Calculated properties

CaCu2In3 (Cmcm)
functional: r²SCAN
formation energy: -0.21 eV atom⁻¹